DFT results

crystal & space group & theory & result \\
\hline
Pd$_2$Pt$_2$Cu & R$\bar{3}$m & r²SCAN & palladium 4d density of states at the Fermi energy per eV per palladium atom 0.99; platinum 5d density of states at the Fermi energy per eV per platinum atom 1.45; copper 3d density of states at the Fermi energy per eV per copper atom 0.45 \\
ZrFeRh$_4$Zn$_2$ & P4/mmm & r²SCAN & zirconium 4d density of states at the Fermi energy per eV per zirconium atom 0.20; iron 3d density of states at the Fermi energy per eV per iron atom 0.14; rhodium 4d density of states at the Fermi energy per eV per rhodium atom 0.13; zinc 3d density of states at the Fermi energy per eV per zinc atom 0.006 \\
Ca$_6$Au$_5$Zn & Immm & r²SCAN & calcium 3d density of states at the Fermi energy per eV per calcium atom 0.65; gold 5d density of states at the Fermi energy per eV per gold atom 0.051; zinc 3d density of states at the Fermi energy per eV per zinc atom 0.006 \\
SrAgZn$_2$Al & Imm2 & r²SCAN & strontium 4d density of states at the Fermi energy per eV per strontium atom 0.82; silver 4d density of states at the Fermi energy per eV per silver atom 0.053; zinc 3d density of states at the Fermi energy per eV per zinc atom 0.009; aluminum 3p density of states at the Fermi energy per eV per aluminum atom 0.63 \\
PtAg$_{14}$Au & Amm2 & r²SCAN & platinum 5d density of states at the Fermi energy per eV per platinum atom 0.34; silver 4d density of states at the Fermi energy per eV per silver atom 0.044; gold 5d density of states at the Fermi energy per eV per gold atom 0.086 \\
Ba$_2$YGeSe$_5$ & Cmc2$_1$ & r²SCAN+rVV10 & barium 5d density of states at the Fermi energy per eV per barium atom 0.008; yttrium 4d density of states at the Fermi energy per eV per yttrium atom 0.019; germanium 4s density of states at the Fermi energy per eV per germanium atom 0.11; germanium 4p density of states at the Fermi energy per eV per germanium atom 0.052; selenium 4p density of states at the Fermi energy per eV per selenium atom 0.036 \\
Zr$_4$In$_2$N & I4$_1$/amd & r²SCAN & zirconium 4d density of states at the Fermi energy per eV per zirconium atom 0.62; indium 5s density of states at the Fermi energy per eV per indium atom 0.008; indium 5p density of states at the Fermi energy per eV per indium atom 0.12; nitrogen 2p density of states at the Fermi energy per eV per nitrogen atom 0.038 \\
Li$_2$AgPb & F$\bar{4}$3m & r²SCAN & silver 4d density of states at the Fermi energy per eV per silver atom 0.064; lead 6s density of states at the Fermi energy per eV per lead atom 0.028; lead 6p density of states at the Fermi energy per eV per lead atom 0.78 \\
Zr$_5$CuAl$_2$ & Pbam & r²SCAN & zirconium 4d density of states at the Fermi energy per eV per zirconium atom 1.07; copper 3d density of states at the Fermi energy per eV per copper atom 0.13; aluminum 3p density of states at the Fermi energy per eV per aluminum atom 0.44 \\
LaMg$_2$AgAu$_4$ & R$\bar{3}$m & r²SCAN & lanthanum 5d density of states at the Fermi energy per eV per lanthanum atom 0.85; lanthanum 4f density of states at the Fermi energy per eV per lanthanum atom 0.092; silver 4d density of states at the Fermi energy per eV per silver atom 0.033; gold 5d density of states at the Fermi energy per eV per gold atom 0.052 \\
CoGe$_{13}$Si$_{17}$P & Pm & r²SCAN & cobalt 3d density of states at the Fermi energy per eV per cobalt atom 0.17; germanium 4s density of states at the Fermi energy per eV per germanium atom 0.003; germanium 4p density of states at the Fermi energy per eV per germanium atom 0.011; silicon 3p density of states at the Fermi energy per eV per silicon atom 0.016; phosphorus 3p density of states at the Fermi energy per eV per phosphorus atom 0.039 \\
Mn$_5$PdPt$_6$ & Immm & r²SCAN & manganese 3d density of states at the Fermi energy per eV per manganese atom 0.19; palladium 4d density of states at the Fermi energy per eV per palladium atom 0.60; platinum 5d density of states at the Fermi energy per eV per platinum atom 0.31 \\